Calculated properties

| formula | symmetry | system | theory | donor energy level below the bottom of the conduction band [eV] | acceptor ionisation energy (EA − EV) [eV] | energy separation between the deepest defect level and the nearest band edge [eV] |
|---|---|---|---|---|---|---|
| Ga3AlP4 | I-42m | interstitial N | r2SCAN, against HSE06's band edges | 2.13 | 1.36 | 0.93 |